Calculated properties

MnSb3 (space group Pnma)
functional: r2SCAN+SOC
magnetocrystalline anisotropy K: 0.99 MJ/m³
anisotropy energy E_ani: 0.68 meV per magnetic atom
anisotropy field: 6.4 T
magnetic hardness parameter: 2.87
upper bound on (BH)_max: 30 kJ/m³
spin magnetization: 0.39 T

Mn(NH2SO3)2·4H2O (space group P21/c)
functional: r2SCAN+U+rVV10
avg. Bader charge (N): -1.35 e
avg. Bader charge (H): 0.58 e
avg. Bader charge (Mn): 1.63 e
avg. Bader charge (S): 3.87 e
avg. Bader charge (O): -1.36 e

mawbyite (PbFe2(AsO4)2(OH)2)
functional: HSE06
theoretical smallest direct gap: 3.25 eV
theoretical fundamental gap including spin–orbit effects: 3.20 eV

Sr3Fe2MoO9 (space group P-3m1)
functional: r2SCAN+U
m* of holes parallel to the (001) plane: 1.0 mₑ
effective mass of holes in the c direction: 1.4 mₑ

o-lithium borohydride, p-type carriers
functional: r2SCAN+SOC
thermopower at 600 K for a doping level of 1e+18 cm⁻³: 813 μV/K
thermopower at 600 K for a doping level of 1e+19 cm⁻³: 615 μV/K
thermopower at 600 K for a doping level of 1e+20 cm⁻³: 419 μV/K
thermopower at 600 K for a doping level of 1e+21 cm⁻³: 238 μV/K

Na2SiH6 (space group Fm-3m)
functional: r2SCAN
electron effective mass: 0.40 mₑ

zinc-blende GaAs (space group F-43m), Cu on Ga's site next to Se on As's site
functional: r2SCAN
energy of the lowest-lying structure found with net charge -1 and pair distance 4.7 Å, referenced to the closest pair: 0.36 eV

Zr3Ir3SiP2 (space group Pnma)
functional: r2SCAN
decomposition energy (negative if stable): -9 meV/atom
DOS at the Fermi level: 0.36 per eV per atom

Mg2ZnGa5 (space group Pbam)
functional: r2SCAN
average volume per atom: 17 Å³/atom

PtSnSe (space group Pca21)
functional: r2SCAN
specific heat capacity at constant volume cV (T = 298 K): 0.182 J g⁻¹ K⁻¹

IrPt2B2 (space group C2/m)
functional: r2SCAN
average volume per atom: 12 Å³/atom

orthorhombic perovskite lanthanum vanadite
functional: HSE06
E_f: -3.3 eV/atom

Ti2GaN MAX phase
functional: rMS-RPBEl
density of states N(E) averaged over approximately EF ± 0.4 eV: 0.412 states/eV per atom

Zn2(O2)F4 (space group Cm)
functional: r2SCAN+rVV10 shifted to the HSE06 gap
refractive index at 589 nm for light polarized at 35° to a: 1.46
refractive index for 589 nm light polarised at an angle of 30° to the b-axis: 1.48
RI at 589 nm (19° from the c axis): 1.53

Ca2Pd3Sb4 (space group I4/mmm)
functional: r2SCAN
E_f: -0.8 eV/atom

amorphous Si63Y37 oxynitride with 32% N
functional: r2SCAN+rVV10
remark: a learned potential made the glass; this method failed its lab check; its conductivities tend to be low
diffuson thermal conductivity (Allen-Feldman) at 300 K: 0.799 W m-1 K-1
thermal diffusivity at 300 K: 0.381 mm²/s

La(CN2)Cl (space group P21/m), nitrogen monovacancy, at (0.57, 0.25, 0.84) on a 2e lattice site
functional: r2SCAN with HSE06 band edges
(+/0) thermodynamic transition level above the valence band edge: 3.67 eV
(+/0) thermodynamic transition level below the conduction band edge: 0.99 eV

LaRh3Sn2 (space group P6mm)
functional: r2SCAN
5d-projected local density of states at the Fermi level per eV per lanthanum atom: 0.20
4f-projected local density of states at the Fermi level per eV per lanthanum atom: 0.029
4d-projected local density of states at the Fermi level per eV per rhodium atom: 0.30
5s-projected local density of states at the Fermi level per eV per tin atom: 0.017
5p-projected local density of states at the Fermi level per eV per tin atom: 0.23

CHF3 (space group P63), at 3 GPa
functional: LDA
theoretical lowest direct band-gap energy E_dir: 9.516 eV

Ba2SrWO6 (space group C2/m), lanthanum atom occupying a barium lattice site
functional: r2SCAN with HSE06 band edges
remark: further charges may be stable
emission bandwidth at 300 K for hole capture by a center of charge 0: 0.66 eV

silver selenite (space group P21/c), fluorine atom occupying an oxygen lattice site, 4e site (0.31, 0.22, 0.81), in equilibrium with the decomposition products of the host
functional: r2SCAN with HSE06 band edges
formation energy at the VBM for charge state +1: -0.89 eV
formation energy at the VBM for charge state 0: 1.21 eV
formation energy at the VBM for charge state -1: 3.36 eV

NpMn2Si2 (space group I4/mmm)
functional: HSE06
magnetization M: 2.4 μB/atom

Zn2AlPN4 (space group Pmn21)
functional: r2SCAN+rVV10
E_f: -0.9 eV/atom

Cd3Zn2STe4 (space group Cm), -1.2% biaxial strain parallel to (010)
functional: Stillinger-Weber (force field)
softest optical mode frequency at q = 0 (negative if unstable): 57.74 cm^-1